a Sc4PdAg3(1 0 0) slab (space group P4/mmm) (top layer PdAg3, then 4 Sc and, on the other side, top layer 4 Sc, then PdAg3) was studied in r2SCAN meta-GGA, where its mean surface energy γ equals 1.46 J/m^2 and its tensile surface stress averaged over both faces and all in-plane directions equals 1.2 N/m.

Within r2SCAN meta-GGA, the (11-1) surface of Cd2Si2AsP3 (space group C2) (ending in As over CdSi and, on the other side, ending in P over Cd) is found to have a mean surface energy γ of 0.76 J/m^2, an unoccupied surface-state position below the conduction band edge of 0.45 eV and a tensile surface stress averaged over both faces and all in-plane directions of 0.9 N/m.

Within r2SCAN meta-GGA, a Rb2In3(1 1 0) slab (space group I4/mmm) (top layer Rb, then In and, on the other side, top layer In, then RbIn) is found to have a mean surface energy γ of 0.39 J/m^2 and a tensile surface stress averaged over both faces and all in-plane directions of 0.7 N/m.

Within r2SCAN meta-GGA, a B2 NiIn(1 1 1) slab (top layer In, then Ni and, on the other side, top layer Ni, then In) is found to have a mean surface energy γ of 1.31 J/m^2 and a tensile surface stress averaged over both faces and all in-plane directions of 2.8 N/m.

a tetragonal perovskite SRO(1 1 0) slab (space group I4/mcm) (top layer Sr2O2, then O and, on the other side, top layer O, then Ru2O2) was studied in r2SCAN meta-GGA, where its mean surface energy γ equals 1.33 J/m^2 and its tensile surface stress averaged over both faces and all in-plane directions equals 2.0 N/m.

a Hg3CdTe4(2 1 0) slab (space group P-43m) (top layer a half layer of Te, then a half layer of Hg and 2 Te and, on the other side, top layer a half layer of Hg, then a half layer of Te and HgCd) was studied in r²SCAN+rVV10, where its mean surface energy γ equals 0.36 J/m^2 and its tensile surface stress averaged over both faces and all in-plane directions equals 0.4 N/m.

Within r2SCAN meta-GGA, the (10-11) surface of delta-MoN (space group P63mc) (ending in N over N and 4 Mo and, on the other side, ending in 2 N over 4 Mo) is found to have a mean surface energy γ of 2.33 J/m^2 and a tensile surface stress averaged over both faces and all in-plane directions of 3.6 N/m.

Within r2SCAN meta-GGA, a TbCo4B(0001) slab (space group P6/mmm) (top layer 3 Co, then TbB2 and, on the other side, top layer TbCo2, then 3 Co) is found to have a mean surface energy γ of 2.17 J/m^2 and a tensile surface stress averaged over both faces and all in-plane directions of 0.6 N/m.

Within r2SCAN meta-GGA, a Fe7Co(1 0 0) slab (space group Im-3m) (top layer Fe3Co, then 4 Fe and, on the other side, top layer 4 Fe, then Fe3Co) is found to have a mean surface energy γ of 2.54 J/m^2 and a tensile surface stress averaged over both faces and all in-plane directions of 2.3 N/m.

Within r2SCAN meta-GGA, a Ta2AlC MAX phase(0001) slab (space group P63/mmc) (top layer Al, then Ta and, on the other side, top layer Ta, then C) is found to have a mean surface energy γ of 2.56 J/m^2 and a tensile surface stress averaged over both faces and all in-plane directions of 1.4 N/m.

Within r2SCAN meta-GGA, a ZrMn6Sn6(10-10) slab (space group P6/mmm) (top layer 2 Sn, then 4 Mn and, on the other side, top layer ZrMn2Sn2, then 2 Sn) is found to have a mean surface energy γ of 1.00 J/m^2 and a tensile surface stress averaged over both faces and all in-plane directions of 0.9 N/m.

Within r²SCAN+U, a Sc3WO7(0 1 1) slab (space group C2221) (top layer 3 O, then 2 O) is found to have a mean surface energy γ of 0.76 J/m^2 and a tensile surface stress averaged over both faces and all in-plane directions of 3.3 N/m.

Within r2SCAN meta-GGA, the (101) surface of La16Ni8O33 (space group I-4) (ending in Ni4O4 over O and O and, on the other side, ending in O over 3 O, O and La) is found to have a mean surface energy γ of 1.08 J/m^2 and a tensile surface stress averaged over both faces and all in-plane directions of 0.7 N/m.

Within r2SCAN meta-GGA, a BaRhIrO6(10-10) slab (space group P312) (top layer a half layer of BaO2, then Rh and, on the other side, top layer a half layer of BaO2, then Ir) is found to have a mean surface energy γ of 1.11 J/m^2 and a tensile surface stress averaged over both faces and all in-plane directions of 0.0 N/m.

an Y4ScRh5(0 0 1) slab (space group P4/mmm) (top layer Y, then Rh, Y, Rh, Y, Rh and Y and, on the other side, top layer Rh, then Sc) was studied in r2SCAN meta-GGA, where its mean surface energy γ equals 2.00 J/m^2 and its tensile surface stress averaged over both faces and all in-plane directions equals -0.9 N/m.

a Fe2NiPdN(1 1 0) slab (space group P4/mmm) (top layer 2 Fe, then NiPdN and, on the other side, top layer NiPdN, then 2 Fe) was studied in r2SCAN meta-GGA, where its mean surface energy γ equals 2.09 J/m^2 and its tensile surface stress averaged over both faces and all in-plane directions equals 0.5 N/m.

Within r2SCAN meta-GGA, a stillwellite-type LaSiBO5(10-10) slab (space group P31) (top layer O (out of LaSiO), then O, LaSi and O and, on the other side, top layer O, then O, LaSi (out of LaSiO) and O) is found to have a mean surface energy γ of 1.07 J/m^2, an E_SS − E_V (filled surface states) of 0.70 eV, an unoccupied surface-state position below the conduction band edge of 0.33 eV and a tensile surface stress averaged over both faces and all in-plane directions of 1.9 N/m.

Within r2SCAN meta-GGA, a Gd3NbO7(0 0 1) slab (space group Cmcm) (top layer 2 O, then GdNb and, on the other side, top layer Gd2O3, then 2 O) is found to have a mean surface energy γ of 1.10 J/m^2, an unoccupied surface-state position below the conduction band edge of 0.23 eV and a tensile surface stress averaged over both faces and all in-plane directions of 0.2 N/m.

an Ag2TeSe3(1 0 0) slab (space group Cc) (top layer Ag2TeSe3, then Ag2TeSe3) was studied in r²SCAN+rVV10, where its mean surface energy γ equals 0.45 J/m^2 and its tensile surface stress averaged over both faces and all in-plane directions equals 0.7 N/m.

Within r2SCAN meta-GGA, the (20-21) surface of LaRh6Ge4 (space group P-6m2) (ending in RhGe over Rh and, on the other side, ending in Ge over 2 Ge) is found to have a mean surface energy γ of 1.61 J/m^2 and a tensile surface stress averaged over both faces and all in-plane directions of 2.0 N/m.

The (0001) surface of Ba2Nb15O32 (space group R-3) (ending in Nb over Ba and, on the other side, ending in Ba over 3 O) was studied in r2SCAN meta-GGA, where its mean surface energy γ equals 1.27 J/m^2 and its tensile surface stress averaged over both faces and all in-plane directions equals -1.0 N/m.

a skutterudite BaPt4Ge12(1 1 0) slab (top layer 2 Ge, then Pt2Ge2 and, on the other side, top layer Ge, then 2 Ge) was studied in r2SCAN meta-GGA, where its mean surface energy γ equals 0.96 J/m^2 and its tensile surface stress averaged over both faces and all in-plane directions equals -0.5 N/m.

Within r2SCAN meta-GGA, an Y3Pd20P6(1 0 0) slab (space group Fm-3m) (top layer a half layer of Pd, then 4 Pd and P and, on the other side, top layer a half layer of Pd, then YPd4P4) is found to have a mean surface energy γ of 1.52 J/m^2 and a tensile surface stress averaged over both faces and all in-plane directions of 2.0 N/m.

a B2 GdCu(1 0 0) slab (top layer Gd, then Cu and, on the other side, top layer Cu, then Gd) was studied in r2SCAN meta-GGA, where its mean surface energy γ equals 1.45 J/m^2 and its tensile surface stress averaged over both faces and all in-plane directions equals 0.5 N/m.

The (0001) surface of BaHf4S8 (space group R-3m) (ending in 4 S over 4 Hf and, on the other side, ending in Ba over 4 S) was studied in r²SCAN+rVV10, where its mean surface energy γ equals 0.50 J/m^2 and its tensile surface stress averaged over both faces and all in-plane directions equals -0.1 N/m.

Within r2SCAN meta-GGA, a barium zinc niobate(10-10) slab (space group P-3m1) (top layer a half layer of BaZnO, then 2 O) is found to have a mean surface energy γ of 1.04 J/m^2 and a tensile surface stress averaged over both faces and all in-plane directions of 0.0 N/m.

Within r2SCAN meta-GGA, a WMo(0 0 1) slab (space group Cmmm) (top layer W, then Mo and, on the other side, top layer Mo, then W) is found to have a mean surface energy γ of 3.27 J/m^2 and a tensile surface stress averaged over both faces and all in-plane directions of 3.6 N/m.

a Pt3Ge(1 1 0) slab (space group I4/mcm) (top layer Pt, then 2 Pt and, on the other side, top layer Pt2Ge2, then Pt) was studied in r2SCAN meta-GGA, where its mean surface energy γ equals 1.74 J/m^2 and its tensile surface stress averaged over both faces and all in-plane directions equals 2.5 N/m.

a La5Ru2Sn(0 0 1) slab (space group I4/mcm) (top layer Sn, then 2 La and, on the other side, top layer 2 La, then LaRu2) was studied in r2SCAN meta-GGA, where its mean surface energy γ equals 0.81 J/m^2 and its tensile surface stress averaged over both faces and all in-plane directions equals 0.2 N/m.

Within r2SCAN meta-GGA, the (100) surface of Y5Mg4Al (space group P4/mmm) (ending in Mg4Al over 5 Y and, on the other side, ending in 5 Y over Mg4Al) is found to have a mean surface energy γ of 1.11 J/m^2 and a tensile surface stress averaged over both faces and all in-plane directions of 1.3 N/m.

Within r2SCAN meta-GGA, a Mn2FeGe3(0 0 1) slab (space group Cmmm) (top layer 2 Ge, then Mn2FeGe and, on the other side, top layer Mn2FeGe, then 2 Ge) is found to have a mean surface energy γ of 1.41 J/m^2 and a tensile surface stress averaged over both faces and all in-plane directions of 0.8 N/m.

Within r2SCAN meta-GGA, a BaMg4Zn(1 0 0) slab (space group Pmma) (top layer BaMgZn, then Mg and, on the other side, top layer Mg, then Mg and Mg) is found to have a mean surface energy γ of 0.76 J/m^2 and a tensile surface stress averaged over both faces and all in-plane directions of 0.3 N/m.